First-principles data

With r2SCAN meta-GGA, we obtain for Pt2Sn5 (R-3m) a volume of the unit cell (hexagonal axes) of 498.8 Å³ and a number of formula units Z of 3.
Calculations on NaLiPb2S3 (Cm) with HSE06 hybrid DFT yield a unit cell volume (Z = 2) of 368.2 Å³.
With r2SCAN meta-GGA, we obtain for Rb₃SbAs₆ (R3m, rhombohedral) a volume of the conventional unit cell (hexagonal axes, 30 atoms) of 1176 Å³.
With r2SCAN+U, we obtain for FePtO4 (I41md) a volume of the conventional unit cell (24 atoms) of 256.8 Å³.
With HSE06 hybrid DFT, we obtain for NaBa2SbO (P4/mmm) a cell volume V of 142.8 Å³ and a number of formula units Z of 1.
With HISS, we obtain for fcc yttrium dihydride a conventional cell volume (12 atoms) of 139.5 Å³ and a volume per atom of 11.62 Å³.
With DFT (PBE), we obtain for NaLaZr₂O₆ (I4̄2m, tetragonal) a unit cell volume (20 atoms) of 275.9 Å³ and a volume per atom of 13.79 Å³.
Calculations on Ge₁₅C (Amm2, orthorhombic) with SevenNet-0 (machine-learned potential) yield a unit cell volume of 696.7 Å³ and a number of formula units Z of 2.